Simulation summary

r²SCAN predicts that CaPd3Au [Imma] has an energy of formation of -0.47 eV/atom. r2SCAN+rVV10 gives NaTlAl2Cl8 [R-3] an elastic constant (C11) of 31.2 GPa, an elastic constant (C12) of 15.1 GPa, an elastic constant (C13) of 11.1 GPa, an elastic constant (C33) of 26.5 GPa, an elastic constant (C44) of 9.2 GPa and an elastic constant (C14) of 1.2 GPa. GGA-PBEsol predicts that a lutetium dopant on a calcium site in grossite (CA2) (1 out of 4) has a calculated widest gap near the Fermi level of 3.994 eV and a calculated gap between filled and empty levels of 0.000 eV. GGA-PBEsol predicts that Y12Hf15N28 [R-3m] has a net moment of 0.00 μB/atom. GGA-PBEsol gives Ba substituting for Rb in Rb2PdCl4F2 [C2/m] (1 in 8) (remark: doubtful: the moment doesn't fit the electron count, so bands are partly filled on this k-mesh) a net spin moment of the cell of 0.555 μB and a largest spin moment on one atom of 0.066 μB. r2SCAN+rVV10 gives P42/nmc ZrO2(100) on Pna21 MgGeN2(010) a work of separation of 1.71 J/m², a shortest distance across of 1.86 Å and an interface dipole of -1.48 eV. r²SCAN gives La3PdSn3Ge2 [P-62m] an energy of formation of -0.80 eV/atom. r2SCAN+rVV10 predicts that NaInSe2(10-14) [R-3m] grown on Zn2SnO4(100) [Imma] [spinel (110)], lattice match 2 has a work of separation of 1.15 J/m², a shortest distance across of 2.26 Å and an interface dipole of 0.211 eV.